When Al5P2Sb3 [Imm2] is calculated with r2SCAN, the volume is 25.5 Å³/atom.
We ran PET-OMat-S (machine-learned potential) on Nb2VCN2 [Amm2] and found that its volume is 10.5 Å³/atom.
When Pt [Fm-3m] is calculated with PBEsol, the magnetic moment is 0.00 μB/atom.
When S_{i} in magnesium scandium sulfide thiospinel (in the growth environment that most promotes this defect) is calculated with r2SCAN with HSE06 band edges, the formation energy with Fermi level at valence band top (charge +2) is 0.47 eV, the formation energy with Fermi level at valence band top (charge +1) is 0.84 eV, the formation energy with Fermi level at valence band top (charge 0) is 1.34 eV, the formation energy with Fermi level at valence band top (charge -1) is 4.40 eV and the formation energy with Fermi level at valence band top (charge -2) is 6.56 eV.
We ran r2SCAN+U and HSE06 on olivine CoMgSiO4 and found that its electronic permittivity is 3.07, its ionic permittivity is 4.52, its refractive index is 1.75, its birefringence is 0.016, its reflectance below the gap is 0.075 and its electronic polarisability is 7.14 Å³ per formula unit.
We ran r2SCAN with HSE06 band edges on H_{i} in BeZn4S5 [I-4m2] (in the growth environment that most promotes this defect) and found that its formation energy with Fermi level in mid gap is 2.37 eV.
When GaPtNb [F-43m] is calculated with PET-OMat-S (machine-learned potential), the lowest optical phonon at the zone centre (negative if imaginary) is 181.8 cm⁻¹.
When Zr4GeSi [I422] is calculated with r2SCAN, the density is 6.535 g/cm³, the mean distance to the nearest neighbour is 2.788 Å, the lattice constant a is 6.648 Å, the lattice constant c is 5.354 Å and the mean distance from Zr to its 15 nearest neighbours is 3.232 Å.
When Hg_{Cd} (q = 0) (next to 2 S and 2 Te) in Hg2Cd2STe3 [Pmm2] (32 atoms/cell) is calculated with BEEF-vdW, the computed gap between filled and empty levels is 0.000 eV.
We ran r2SCAN on Hg2PbF6 (1 1 1) [Cmce] (remark: perhaps lowered by a distortion) and found that its surface energy is 0.28 J/m2.
We ran r2SCAN+rVV10 shifted to the HSE06 gap on PaLaSr2As4 [P2/m] and found that its refractive index at long wavelengths is 3.49, its electronic permittivity is 12.2, its refractive index at 589 nm is 3.47, its birefringence at long wavelengths is 0.302, its birefringence at 589 nm is 0.521 and its onset of direct absorption at 1 per μm is 0.90 eV.
When Al3NiMg [P21/m] is calculated with r2SCAN, the states at the Fermi level per eV per atom of its element (Ni 3d) is 0.29 and the states at the Fermi level per eV per atom of its element (Al 3p) is 0.30.